Calculated properties

* MgMnO3 [I4/mcm, No. 140]: PBE cell volume V 194.0 Å³, number of atoms in the cell 20
* RhAl [P4/mmm, No. 123]: PET-OMAD-S (machine-learned potential) cell volume V 26.19 Å³, number of atoms in the cell 2